{"formula": "Zr₂SeS₂", "sg": "C2/m", "xc": "DFT-r2SCAN", "hyperbolic window width [eV]": 0.00, "avg. Im ε_inter for λ from 800 to 2500 nm": 14}
{"formula": "Mn₂Zn", "sg": "Cmcm", "xc": "DFT-r2SCAN", "ΔHf [eV per atom]": -0.07}
{"formula": "Ag₅ScF₈", "sg": "C2", "xc": "DFT-r2SCAN", "energy above the hull (EAH) [meV/atom]": 29, "cohesive energy [eV per atom]": 3.84, "crystallographic density Dx [g/cc]": 5.98}
{"formula": "Rb2InGe4As7", "sg": "P21/m", "case": "temperature: 300", "xc": "r²SCAN+rVV10", "LTC in the direction of easiest heat flow at 300 K from the phonon Boltzmann equation at the r2SCAN level [W m-1 K-1]": 4.49, "κL (avg., isotopically pure, 300 K, r2SCAN-BTE) [W m-1 K-1]": 2.00, "four-phonon scattering rate of heat-carrying phonons normalized to their total rate at 300 K (Boltzmann equation, r2SCAN functional) [%]": 10.0, "cutoff MFP giving half of the total lattice thermal conductivity at 300 K by the BTE with the r2SCAN meta-GGA [nm]": 13.7, "aa component of the lattice thermal conductivity tensor at 300 K (BTE with r2SCAN force constants) [W m-1 K-1]": 0.96, "r2SCAN lattice thermal conductivity κL in the b direction at 300 K from the phonon Boltzmann equation [W m-1 K-1]": 4.49}
{"formula": "MgIn4SnSe8", "sg": "R3m", "xc": "r²SCAN+rVV10", "plasma energy [eV]": 1.99, "rms Fermi velocity ⟨v_F²⟩^(1/2) [×10⁵ m/s]": 3.69, "resistivity–mean free path product (ρλ) [×10⁻¹⁶ Ω m²]": 54.0, "lowest free-carrier plasma energy [eV]": 1.92, "largest intraband plasma frequency [eV]": 2.11, "electrical resistivity times electron mean free path (ρ·λ) for transport along the best axis [×10⁻¹⁶ Ω m²]": 51.5}
{"formula": "Li₂H₄TeO₆", "sg": "C2/m", "xc": "optB88-vdW", "computed Eg^dir [eV]": 3.09}
{"formula": "Ba₂InTcO₆", "sg": "Fm3̄m", "xc": "DFT-r2SCAN", "computed Eg (insulating spin channel) [eV]": 2.75}
{"formula": "Ti₅NbC₃N₃", "sg": "P3m1", "xc": "r²SCAN+SOC", "ΔHf [eV per atom]": -1.44}
{"formula": "Al5Ga", "sg": "Cmmm", "case": "on the lattice of Al5Si", "xc": "DFT-HSE06", "computed bandgap energy [eV]": 0.00}
{"formula": "ZnPtF₆", "sg": "R3̄", "xc": "DFT-r2SCAN", "electronic contribution to the dielectric constant": 3.02, "phonon contribution to the static permittivity": 2.53, "RI": 1.74, "birefringence": 0.044, "R (below Eg)": 0.073, "electronic part of the polarisability (αel) [Å³ per formula unit]": 9.45}
{"formula": "Al₃BC", "sg": "Pnma", "xc": "HSEsol", "net magnetic moment μ [μB/atom]": 0.00}
{"formula": "ordered Sn₀.₄₃₇₅Ge₀.₃₇₅Si₀.₁₈₇₅", "sg": "Pm", "case": "neutral germanium antisite on the silicon site (site 1 of 3), simulation box of 32 atoms", "xc": "DFT-HSE06", "computed electronic gap between occupied and empty levels [eV]": 0.099}
{"formula": "Ca₂PuZrN₄", "sg": "P2/m", "xc": "DFT-r2SCAN", "ΔHf [eV per atom]": -1.60}
{"formula": "CaCrB3O7", "sg": "Cmme", "xc": "r²SCAN+U", "1D u_rms(Ca) at 0 K [Å]": 0.052, "1D u_rms(Cr) at 0 K [Å]": 0.034, "1D u_rms(B) at 0 K [Å]": 0.049, "1D u_rms(O) at 0 K [Å]": 0.049}
{"formula": "Mg₂ScWO₆", "sg": "P1", "xc": "r²SCAN+U", "cv at 298 K [J/g·K]": 0.501}
{"formula": "K₆Ge₂O₇", "sg": "P2₁/c", "xc": "DFT-r2SCAN", "number of electrons in occupied 3p states per K atom": 6.0, "band center ε_3p − E_VBM of occupied K states [eV]": -12.01, "number of electrons in occupied 4s states per Ge atom": 0.6, "band center ε_4s − E_VBM of occupied Ge states [eV]": -5.99, "number of electrons in occupied 4p states per Ge atom": 1.0, "band center ε_4p − E_VBM of occupied Ge states [eV]": -2.85}
{"formula": "ordered Cd₀.₇₅Zn₀.₂₅Te", "sg": "P4̄3m", "case": "tellurium-site fluorine, under the most favorable growth conditions for the defect", "xc": "r²SCAN+rVV10 with HSE06 band edges", "ΔHf (EF = E_VBM + Eg/2) [eV]": 1.42}
{"formula": "CaY₂Ag₃In₃", "sg": "Amm2", "xc": "DFT-r2SCAN", "V/N [A^3/atom]": 23.4}
{"formula": "V2Co3Ni", "sg": "Cmmm", "case": "at 5 GPa", "xc": "DFT-PBEsol", "lowest zone-centre optic mode frequency (negative when imaginary) [cm-1]": 157.1}
{"formula": "tetragonal spinel lithium zinc niobate", "sg": "P4₃22", "xc": "DFT-r2SCAN", "compression modulus [GPa]": 125}
{"formula": "VRh6Ga", "sg": "P4/mmm", "xc": "DFT-r2SCAN", "C11 [GPa]": 371, "C12 [GPa]": 198, "C13 [GPa]": 202, "C33 [GPa]": 352, "C44 [GPa]": 155, "C66 [GPa]": 171}
{"formula": "BaPtBiAs", "sg": "Cmcm", "xc": "r²SCAN+rVV10", "unscreened plasma energy of the conduction electrons [eV]": 3.97, "smallest principal Drude plasma energy ħω_p [eV]": 2.74, "lowest bulk plasmon energy [eV]": 11.58, "solar absorptance αs (opaque) [%]": 47, "visible light transmission (VLT) through a 10 nm film [%]": 41, "hyperbolic window width [eV]": 0.00}
{"formula": "Ba₂MgMoO₆", "sg": "Fm3̄m", "case": "calculated at 300 K", "xc": "DFT-r2SCAN", "wavenumber below which modes carry 50% of the heat in a polycrystal with 100 nm grains [cm-1]": 88, "wavenumber below which modes carry 90% of the heat in a polycrystal with 100 nm grains [cm-1]": 312}
{"formula": "MgBeSn2P4", "sg": "I-4", "xc": "HSE06 with spin–orbit coupling", "Seebeck coefficient along a at zero doping and T = 900 K [μV K⁻¹]": -264, "Sc (undoped, 900 K) [μV K⁻¹]": 366}
{"formula": "Co₃MnSe₄", "sg": "P3̄m1", "xc": "r²SCAN+rVV10", "maximum local magnetic moment [Bohr magnetons]": 3.89, "volume magnetization μ0M [T]": 0.00, "magnitude of the spin polarization at the Fermi level [%]": 0.00, "lowest energy among non-FM spin configurations, referenced to FM [meV per magnetic atom]": -52}
{"formula": "Cr₂Ru", "sg": "Fd3̄m", "case": "external pressure of 4.5 GPa", "xc": "CHGNet 0.3.0 (machine-learned potential)", "V/N [A^3/atom]": 12.1}
{"formula": "Al₃B₃P₄As₂", "sg": "P3m1", "xc": "DFT-r2SCAN", "compression modulus [GPa]": 105}
{"formula": "Cu₂VO₃(PO₄)", "sg": "Cm", "xc": "r²SCAN and HSE06", "ωLO,max [cm-1]": 1170}
{"formula": "MnFeAlS₄", "sg": "P4₁22", "xc": "DFT-r2SCAN", "energy above the hull (EAH) [meV/atom]": 35, "cohesive energy [eV per atom]": 4.27, "crystallographic density Dx [g/cc]": 3.41}
{"formula": "CuPuGeTe₃", "sg": "P2₁/m", "xc": "r²SCAN+rVV10", "shortest Cu–Cu bond length [Å]": 2.55, "dNN(Cu–Te) [Å]": 2.62, "dNN(Ge–Te) [Å]": 2.84, "dNN(Pu–Te) [Å]": 3.19}
{"formula": "V6NiPd", "sg": "Pm-3", "xc": "DFT-r2SCAN", "volume scaling exponent of the magnetic moment": 5.96, "B [GPa]": 191}
{"formula": "BeCd₄SeTe₄", "sg": "Imm2", "xc": "DFT-HSE06", "lowest zone-centre optic mode frequency (negative when imaginary) [cm-1]": 27.15}